{"compound": "RuSrTeO6", "space_group": "#162", "method": "DFT (PBEsol)", "energy relative to the P312 order [meV/atom]": 116.4}